CS2 in P42/mnm; rVV10; unit cell volume (Z = 2): 153.0 Å³; volume per atom: 25.49 Å³